First-principles data

Crystal, Symmetry, Case, Theory, Median heat-carrier MFP [nm], Median speed of heat-carrying phonons [km s⁻¹], κ-weighted median phonon relaxation time [ps]
CsHoS2, "R-3m, no. 166", 600 K, r²SCAN+rVV10, 13, 2.0, 5.6
Cu3MgFe2O8, R-3m, at 300 K, r²SCAN+U, 38, 3.7, 8.8